First-principles data

Cs(110) on top of LaCuOSe(100); r2SCAN+rVV10; d_min (film–substrate): 2.96 Å; interface dipole Δ: -0.20 eV
P6/mmm ZrB2(0001) on P-3m1 SrZn2P2(0001); r2SCAN+rVV10; d_min (film–substrate): 2.65 Å; interface dipole Δ: 0.618 eV
BaTiSi3O9(0001) on top of CdSnP2(101); r2SCAN+rVV10; d_min (film–substrate): 1.61 Å; interface dipole Δ: 1.69 eV
Au(111) on top of KH(100); r2SCAN+rVV10; d_min (film–substrate): 1.65 Å; interface dipole Δ: 2.74 eV
Sb2Te(0001) on top of Ca3SiO(110); r2SCAN+rVV10; d_min (film–substrate): 2.58 Å; interface dipole Δ: 1.84 eV
YP(100) on top of tetragonal PbTiO3(100); r2SCAN+rVV10; d_min (film–substrate): 2.43 Å; interface dipole Δ: 0.328 eV
Pm-3m ScAl3(110) on Fm-3m HfO2(110); r2SCAN+rVV10; d_min (film–substrate): 1.90 Å; interface dipole Δ: 1.39 eV
Fm-3m Th(100) on P63/mmc BN(0001); r2SCAN+rVV10; d_min (film–substrate): 3.62 Å; interface dipole Δ: 1.32 eV
SrZn2P2(10-11) on top of Ge(100), lattice match 2; r2SCAN+rVV10; d_min (film–substrate): 2.51 Å; interface dipole Δ: -0.963 eV
TiN(100) on top of PbTe(100); r2SCAN+rVV10; d_min (film–substrate): 3.21 Å
V6C5(0001) on top of t-ZrO2(001); r2SCAN+rVV10; d_min (film–substrate): 1.98 Å; interface dipole Δ: 1.27 eV
Cu(111) on top of CaIn2P2(0001); r2SCAN+rVV10; d_min (film–substrate): 2.49 Å; interface dipole Δ: 0.0457 eV
TaN(11-20) [P-62m] on top of InGaSb2(001) [zincblende (100)]; r2SCAN+rVV10; d_min (film–substrate): 1.95 Å
Re(10-10) on top of GdAlO3(110); r2SCAN+rVV10; d_min (film–substrate): 1.98 Å; interface dipole Δ: 1.28 eV
P63/mmc Cr2AlC(0001) on P-3m1 BaMg2P2(0001); r2SCAN+rVV10; d_min (film–substrate): 2.46 Å; interface dipole Δ: 2.08 eV
Sr3V2O8(01-15) on top of cubic C(100); r2SCAN+rVV10; d_min (film–substrate): 1.37 Å
HfTe2(0001) on top of RbLaO2(10-11); r2SCAN+rVV10; d_min (film–substrate): 3.35 Å; interface dipole Δ: 1.59 eV
LaNi2(111) on top of TaNi3(100); r2SCAN+rVV10; d_min (film–substrate): 2.51 Å
Co2Si(001) on top of rhombohedral GeTe(11-20); r2SCAN+rVV10; d_min (film–substrate): 2.38 Å; interface dipole Δ: 0.11 eV
Sn(110) on top of SiO2(100) [I-42d]; r2SCAN+rVV10; d_min (film–substrate): 2.07 Å
CoSi2(111) on top of Gd3BiO3(001); r2SCAN+rVV10; d_min (film–substrate): 1.78 Å; interface dipole Δ: 2.65 eV
RhSi(100) on top of AgScO2(01-12); r2SCAN+rVV10; d_min (film–substrate): 1.74 Å; interface dipole Δ: 0.87 eV
P-31m Ta2N(10-10) on R3m InGaZnO4(11-20); r2SCAN+rVV10; d_min (film–substrate): 1.90 Å; interface dipole Δ: 0.299 eV
TiAl3(001) on top of AlInP2(100) [zincblende (110)]; r2SCAN+rVV10; d_min (film–substrate): 2.53 Å; interface dipole Δ: -0.45 eV